compound, symmetry, functional, compression modulus [GPa]
Mn2Ni3Rh3, Pmmm, r²SCAN, 196
Zn2AsI, I-42d, r2SCAN+rVV10, 43